compound; space group; case; functional; result
Ge1 Te4 Ti1; Cmc2₁, orthorhombic; -; r2SCAN+rVV10; "mean Bader basin volume (Ti) 11.1 Å³; mean Bader basin volume (Ge) 18.9 Å³; mean Bader basin volume (Te) 34.9 Å³"
Au1 In1 Sn1; P6₃mc, hexagonal; Zn incorporated on the Au sublattice, 1 in 8; PET-MAD-S 1.6 (machine-learned potential); substitution energy 0.57 eV